{"formula": "ScRh3", "sg": "Pm-3m", "xc": "MS2", "magnetic moment [μB/formula unit]": 0.00}
{"formula": "Pd1 Rh1 Zn2", "sg": "Fm-3m", "xc": "r²SCAN", "net moment [μB per formula unit]": 0.00}